Compound, Space group, Method, Result
SrSi2B2O8, Pnma, r²SCAN, unit-cell volume (Z = 4) 577.7 Å³
tetragonal Ga1 O4 V2, "I-4m2, no. 119", HSE, cell volume V 291.5 Å³; number of atoms in the cell 28; volume per atom 10.41 Å³
monoclinic Ba2 Np1 O6 Pu1, "C2/m, no. 12", r2SCAN+U, unit cell volume (Z = 2) 340.2 Å³
orthorhombic In1 Sb4 Sc1 Sr3, "P2_12_12_1, no. 19", r²SCAN, volume of the conventional unit cell 1237 Å³; number of atoms in the cell 36
Sr4PbO5, I4, r²SCAN, cell volume (Z = 2) 346.6 Å³; volume per atom 17.33 Å³
monoclinic Al13 Fe4, "C2/m, no. 12", r²SCAN, volume of the conventional unit cell (34 atoms) 478.4 Å³
tetragonal Au1 Pt1 Ti1, "P4/nmm, no. 129", r²SCAN, unit-cell volume (6 atoms) 97.14 Å³; volume per atom 16.19 Å³
rhombohedral IGZO, "R3m, no. 160", LDA, unit cell volume (hexagonal axes) 241.1 Å³; number of formula units Z 3; volume per atom 11.48 Å³
CdI2-type magnesium iodide, -, r2SCANh, unit cell volume (Z = 1) 108.6 Å³; volume per atom 36.20 Å³
monoclinic Bi1 Ta1 Te4, "P2/m, no. 10", LDA, unit cell volume (6 atoms) 177.2 Å³
trigonal Ge1 Si5, "P3m1, no. 156", PET-MAD-S 1.6 (machine-learned potential), volume of the conventional unit cell (Z = 2) 247.1 Å³
rhombohedral H6 Mg1 O6 Si1, "R3, no. 146", r2SCAN+rVV10, "cell volume (hexagonal axes, Z = 3) 290.6 Å³"
tetragonal K2 S4 U1, "I4/mmm, no. 139", r2SCAN+rVV10, unit cell volume (Z = 2) 414.1 Å³
tetragonal Ge4 Hf1 Pd2 Ti1, "P4mm, no. 99", HSE, volume of the conventional unit cell 130.5 Å³; number of formula units Z 1
rhombohedral Bi1 S1 Sc1 Te2, "R3m, no. 160", LDA, "conventional cell volume (hexagonal axes, 15 atoms) 404.4 Å³; volume per atom 26.96 Å³"
orthorhombic Au2 Ge1 Se4 Sr1, "I222, no. 23", r2SCAN+rVV10, unit cell volume (16 atoms) 422.4 Å³; volume per atom 26.40 Å³